According to r²SCAN+rVV10, Hg2ZnF4 [C2/c] has a cell volume V of 432.3 Å³ and a number of formula units Z of 4. At the r²SCAN+rVV10 level, Bi2SO5 [P-1] shows a unit cell volume (Z = 8) of 923.5 Å³.